Calculated properties

formula	space group	functional	result
hexagonal aluminum monoselenide	P6_3/mmc	r²SCAN+rVV10	energy above hull 11 meV/atom; cohesive energy 4.04 eV/atom; density 3.51 g/cm³
orthorhombic Mg14CuCaO16	Pmmm	r²SCAN+U	energy above hull 50 meV/atom; density 3.77 g/cm³